Simulation summary

formula, symmetry, functional, result
rock-salt GeSe, Fm-3m, PET-MAD-S 1.6 (machine-learned potential), cell volume (Z = 4) 179.2 Å³
LiMnVO4, Pnma, r2SCAN+U+rVV10, cell volume 317.0 Å³; number of atoms in the cell 28